Calculations on NaFeNb2O6 (P4/mmm) with r2SCAN (remark: another spin order may be lower) yield a magnetic moment of 3.23 μB/formula unit.